{"formula": "C₁₀H₁₈N₄O₄S₃", "sg": "No. 2", "xc": "r2SCAN+rVV10", "average Bader charge of C [e]": 0.55, "average Bader charge of H [e]": 0.07, "average Bader charge of O [e]": -1.04, "average Bader charge of N [e]": -0.98, "average Bader charge of S [e]": 0.43}
{"formula": "ZrSiAs", "sg": "No. 129", "xc": "r²SCAN", "average Bader charge of Zr [e]": 1.61, "average Bader charge of Si [e]": -0.58, "average Bader charge of As [e]": -1.03}
{"formula": "rhombohedral lanthanum ferrite", "xc": "r2SCAN+U", "average Bader charge of La [e]": 2.15, "average Bader charge of Fe [e]": 1.89, "average Bader charge of O [e]": -1.35}
{"formula": "Tl₂AgPSe₄", "sg": "No. 82", "xc": "r2SCAN+rVV10", "average Bader charge of Tl [e]": 0.58, "average Bader charge of Ag [e]": 0.32, "average Bader charge of P [e]": 0.51, "average Bader charge of Se [e]": -0.49}
{"formula": "ScRh₄Zn₈", "sg": "No. 139", "xc": "r²SCAN", "average Bader charge of Sc [e]": 1.64, "average Bader charge of Rh [e]": -0.80, "average Bader charge of Zn [e]": 0.20}
{"formula": "Ba₃Ti₂O₇", "sg": "No. 139", "xc": "r²SCAN", "average Bader charge of Ba [e]": 1.55, "average Bader charge of Ti [e]": 2.31, "average Bader charge of O [e]": -1.33}
{"formula": "Pd₇Pt₂Bi₂", "sg": "No. 44", "xc": "r²SCAN", "average Bader charge of Pd [e]": -0.12, "average Bader charge of Pt [e]": -0.30, "average Bader charge of Bi [e]": 0.71}
{"formula": "Rb2LiNpCl6", "sg": "C2/m", "xc": "r2SCAN+U", "average Bader charge of Rb [e]": 0.89, "average Bader charge of Li [e]": 0.92, "average Bader charge of Np [e]": 2.08, "average Bader charge of Cl [e]": -0.80}
{"formula": "BaSnGe", "sg": "No. 194", "xc": "r²SCAN", "average Bader charge of Ba [e]": 1.22, "average Bader charge of Sn [e]": -0.41, "average Bader charge of Ge [e]": -0.81}
{"formula": "Mn₃GeC", "sg": "No. 63", "xc": "r²SCAN", "average Bader charge of Mn [e]": 0.74, "average Bader charge of Ge [e]": -0.73, "average Bader charge of C [e]": -1.49}
{"formula": "CsAgHfTe₂Se", "sg": "No. 11", "xc": "r2SCAN+rVV10", "average Bader charge of Cs [e]": 0.78, "average Bader charge of Ag [e]": 0.07, "average Bader charge of Hf [e]": 1.97, "average Bader charge of Te [e]": -0.83, "average Bader charge of Se [e]": -1.16}
{"formula": "Ba₃Au₂Ga₂", "sg": "No. 71", "xc": "r²SCAN", "average Bader charge of Ba [e]": 1.19, "average Bader charge of Au [e]": -1.37, "average Bader charge of Ga [e]": -0.41}
{"formula": "CaNbF₆", "sg": "No. 12", "xc": "r²SCAN", "average Bader charge of Ca [e]": 1.72, "average Bader charge of Nb [e]": 2.76, "average Bader charge of F [e]": -0.75}
{"formula": "Y2CoPd", "sg": "P4/mmm", "xc": "r²SCAN", "average Bader charge of Y [e]": 1.54, "average Bader charge of Co [e]": -1.47, "average Bader charge of Pd [e]": -1.61}
{"formula": "Zr₆In₂N", "sg": "No. 225", "xc": "r²SCAN", "average Bader charge of Zr [e]": 0.85, "average Bader charge of In [e]": -1.54, "average Bader charge of N [e]": -2.01}
{"formula": "Ti2NbPt", "sg": "Ama2", "xc": "r²SCAN", "average Bader charge of Ti [e]": 1.09, "average Bader charge of Nb [e]": 0.36, "average Bader charge of Pt [e]": -2.55}
{"formula": "Rb2NaU2O7", "sg": "Cmcm", "xc": "r2SCAN+U", "average Bader charge of Rb [e]": 0.85, "average Bader charge of Na [e]": 0.91, "average Bader charge of U [e]": 2.91, "average Bader charge of O [e]": -1.21}
{"formula": "Ba₂LuUO₆", "sg": "No. 225", "xc": "r2SCAN+U", "average Bader charge of Ba [e]": 1.59, "average Bader charge of Lu [e]": 2.18, "average Bader charge of U [e]": 2.76, "average Bader charge of O [e]": -1.35}
{"formula": "La₃Mg₁₁", "sg": "No. 71", "xc": "r²SCAN", "average Bader charge of La [e]": 1.01, "average Bader charge of Mg [e]": -0.20}
{"formula": "CaRuRhSi₂", "sg": "No. 119", "xc": "r²SCAN", "average Bader charge of Ca [e]": 1.42, "average Bader charge of Ru [e]": -1.01, "average Bader charge of Rh [e]": -1.11, "average Bader charge of Si [e]": 0.35}
{"formula": "LaNiIrGa2", "sg": "P4/nmm", "xc": "r²SCAN", "average Bader charge of La [e]": 1.58, "average Bader charge of Ni [e]": -0.71, "average Bader charge of Ir [e]": -1.04, "average Bader charge of Ga [e]": 0.08}
{"formula": "ScCuSi", "sg": "No. 62", "xc": "r²SCAN", "average Bader charge of Sc [e]": 1.56, "average Bader charge of Cu [e]": -0.49, "average Bader charge of Si [e]": -1.07}
{"formula": "ErNi2Al3", "sg": "P6/mmm", "xc": "r²SCAN", "average Bader charge of Er [e]": 1.58, "average Bader charge of Ni [e]": -2.56, "average Bader charge of Al [e]": 1.18}
{"formula": "IrPSe", "sg": "No. 14", "xc": "r²SCAN", "average Bader charge of Ir [e]": 0.03, "average Bader charge of P [e]": 0.22, "average Bader charge of Se [e]": -0.26}
{"formula": "Sc₄NBrCl₄", "sg": "No. 12", "xc": "r²SCAN", "average Bader charge of Sc [e]": 1.56, "average Bader charge of N [e]": -2.22, "average Bader charge of Br [e]": -0.79, "average Bader charge of Cl [e]": -0.81}
{"formula": "HoCoIn5", "sg": "P4/mmm", "xc": "r²SCAN", "average Bader charge of Ho [e]": 1.37, "average Bader charge of Co [e]": -0.49, "average Bader charge of In [e]": -0.18}
{"formula": "Sr₂CaAu", "sg": "No. 62", "xc": "r²SCAN", "average Bader charge of Sr [e]": 1.08, "average Bader charge of Ca [e]": 0.57, "average Bader charge of Au [e]": -2.73}
{"formula": "PtAu₁₄In", "sg": "No. 38", "xc": "r²SCAN", "average Bader charge of Pt [e]": -0.29, "average Bader charge of Au [e]": -0.05, "average Bader charge of In [e]": 0.99}
{"formula": "Na₅AgF₆", "sg": "No. 12", "xc": "r²SCAN", "average Bader charge of Na [e]": 0.89, "average Bader charge of Ag [e]": 0.70, "average Bader charge of F [e]": -0.86}
{"formula": "PdZn₁₅", "sg": "No. 187", "xc": "r²SCAN", "average Bader charge of Pd [e]": -0.67, "average Bader charge of Zn [e]": 0.04}
{"formula": "W₂O₂Te₃Se₄Cl₈", "sg": "No. 9", "xc": "r2SCAN+U+rVV10", "average Bader charge of W [e]": 2.56, "average Bader charge of O [e]": -1.05, "average Bader charge of Te [e]": 0.80, "average Bader charge of Se [e]": -0.23, "average Bader charge of Cl [e]": -0.56}
{"formula": "La2TiPd9", "sg": "P4/mmm", "xc": "r²SCAN", "average Bader charge of La [e]": 1.45, "average Bader charge of Ti [e]": 1.58, "average Bader charge of Pd [e]": -0.50}